DFT results

RPA+ on HSE06's orbitals gives N interstitial migration in zircon-type hafnium silicate (-3 charge state) (remark: this method missed its lab check) a migration barrier (along [0 1 0]) of 1.59 eV.
r2SCAN predicts that S interstitial migration in gallium phosphide (neutral) has a migration barrier (in all three dimensions) of 0.86 eV.
CCSD(T) embedded in RPA+ gives N interstitial migration in garnet YAG (+3 charge state) (remark: In earlier runs, with structures that HSE06 relaxed itself, its barrier was 1.31 eV, so r2SCAN's may not suit this or the later methods; this method missed its lab check) a migration barrier (in all three dimensions) of 0.99 eV.
r2SCAN on a learned potential's paths gives vacancy-mediated Se self-diffusion in Pd₅InSe in P4/mmm, #123 (path: the easiest) a migration barrier of 2.24 eV.
HSE06 gives S-vacancy-assisted migration of S-site Cl in zincblende zinc sulfide (+1 charge state) (remark: this method missed its lab check) a migration barrier (in all three dimensions) of 2.78 eV.
HSE06 predicts that Ge interstitial migration in aluminum arsenide (neutral) has a migration barrier (in all three dimensions) of 0.67 eV.
RPA+ on r2SCAN's orbitals gives Au migration by the interstitial mechanism in TiO2 (rutile, charge +1) (remark: this method missed its lab check) a migration barrier (along [0 0 1]) of 0.57 eV.
RPA+ on HSE06's orbitals predicts that Pd interstitial migration in indium phosphide (neutral) has a migration barrier (in all three dimensions) of 0.55 eV.
r2SCAN gives As migration by the interstitial mechanism in Si3N4 in P63/m (β-phase, charge +1) a migration barrier (along [0 0 1]) of 0.01 eV.
RPA+ on HSE06's orbitals gives O-vacancy-assisted migration of O-site N in rutile germanium dioxide (+1 charge state) (remark: this method missed its lab check) a migration barrier (in all three dimensions) of 2.57 eV.